| Compound | Symmetry | System | experimental value | Method | Remark | top zone-centre optical mode [1/cm] |
|---|---|---|---|---|---|---|
| rutile SnO2 | P42/mnm | +1.5% biaxial strain in the (100) plane, other dimensions held | unstrained SnO2 (rutile, P42/mnm): highest zone-centre phonon = 782 cm⁻¹ (single crystal, B2g) | PET-MAD-S 1.6 (machine-learned potential) | without LO-TO splitting | 726 |
| orthorhombic SnHg4SeTe4 | Imm2 | - | - | GGA-PBEsol | without LO-TO splitting | 145 |